## yttrium scandium aluminum nitride (YScAlN3) (space group I4mm)
LDA results
unit cell volume (12 atoms): 136.4 Å³

## CuPt-ordered GaAlAs2
GFN1-xTB (tight binding) results
cell volume (hexagonal axes): 273.9 Å³
number of formula units Z: 3